We ran r²SCAN+SOC on mobile electrons in SrYGa3O7 (strontium yttrium gallium oxide) (Cmm2, No. 35) and found that its thermopower S with 1e+18 carriers/cm³ at 600 K is -465 μV/K, its thermopower S with 1e+19 carriers/cm³ at 600 K is -270 μV/K and its thermopower S with 1e+20 carriers/cm³ at 600 K is -104 μV/K. We ran r2SCAN on intermetallic Ti5CuGa3 (P63/mcm, No. 193) and found that its atomic volume is 16 Å³/atom.